Computed values

| crystal | symmetry | case | functional | remark | result |
|---|---|---|---|---|---|
| LaV3O9 | P21/m | O vacancy, site 2e at 0.07 0.25 0.35 | r²SCAN with HSE06 band edges | further charges may be stable | transition level ε(+/2+) measured from the VBM 2.49 eV; transition level ε(+/2+) measured down from the CBM 1.72 eV; transition level ε(0/+) measured from the VBM 3.56 eV; donor ionization energy (0/+) 0.64 eV |
| orthorhombic Ag3AsS4 | Pmn21, no. 31 | - | r²SCAN+rVV10 | - | formation energy from the elements -0.1 eV atom⁻¹ |
| chalcopyrite InGaP2 | I-42d | In vacancy | r²SCAN with HSE06 band edges | - | number of unpaired electrons in the +3 charge state 0.00; number of unpaired electrons in the +1 charge state 0.00; number of unpaired electrons in the -1 charge state 0.00; number of unpaired electrons in the -2 charge state 1; number of unpaired electrons in the -3 charge state 0.00 |
| orthorhombic KCdCl3 | Pnma, no. 62 | - | r²SCAN+rVV10 | - | maximum phonon frequency 263 cm⁻¹; zone-center wavenumber ν_LO of the highest longitudinal mode 263 cm⁻¹; phonon band centre 136 cm⁻¹; first-moment Debye temperature 262 K; widest phononic band gap 9 cm⁻¹; zero-point energy 25.4 meV/atom |
| orthorhombic InGaF4 | Cmcm, no. 63 | - | r2SCAN | - | wavenumber of the most intense infrared band 529 cm⁻¹; IR intensity of the most intense mode 343 km/mol; total infrared intensity 1704 km/mol; highest LO frequency of the IR-active modes 597 cm⁻¹ |
| HgSb2 | I4122 | - | r²SCAN+D4 | - | volume per atom 32 Å³ per atom |
| hexagonal CsTlY2S4 | P-6m2, no. 187 | - | r²SCAN+rVV10 | - | per-atom electron population of the occupied Cs(5p) states 5.9; occupied Cs 5p band centre relative to the VBM -8.56 eV; per-atom electron population of the occupied Tl(6s) states 1.9; occupied Tl 6s band centre relative to the VBM -4.10 eV; per-atom electron population of the occupied Tl(6p) states 0.9; per-atom electron population of the occupied Y(4d) states 1.7 |
| Ca3Pt2In3 | P-62m | - | r2SCAN | - | imaginary part of the dielectric constant due to interband transitions at 3 eV 8.9; imaginary part of the dielectric constant due to interband transitions at 5 eV 4.4 |